Calculated properties

| Crystal | Symmetry | Method | Average electron speed at the Fermi level [10⁵ m/s] | Spin polarization ratio near the Fermi energy [%] | Largest atomic spin magnetic moment [μ_B] |
|---|---|---|---|---|---|
| NiIr3 | Pm-3m | MN15-L | 5.071 | -21.81 | 1.052 |